DFT results

crystal	theory	remark	n-type barrier height [eV]	p-type barrier height [eV]
Y4C5(100) contact to ZnSe(110)	r²SCAN+rVV10 with HSE06 band edges	this method failed a lab check: a barrier's change between two metals on one substrate	0.77	1.57
Tl(10-11) contact to monoclinic ZrO2(11-1)	r²SCAN+rVV10 with HSE06 band edges	this method failed a lab check: a barrier's change between two metals on one substrate	1.15	4.05
Gd/AlGaN2(000-1) metal-semiconductor junction	r²SCAN with HSE06 band edges	this method failed its lab check; 4f levels left out	1.07	3.11
TbHg(100) contact to CaHCl(001)	r²SCAN+rVV10 with HSE06 band edges	this method failed a lab check: a barrier's change between two metals on one substrate; 4f levels left out	0.43	4.49